Calculated properties

- Pt2 Sc3 Zn3 in P-62m, #189: DFT (r2SCAN) hull distance 67 meV/atom, cohesive energy 4.28 eV/atom, N(E_F) 0.61 per eV per atom, unenhanced Sommerfeld coefficient γ 11.44 mJ/(mol K²), crystallographic density D_x 8.26 g/cc, DFT+SOC formation energy -0.793 eV/atom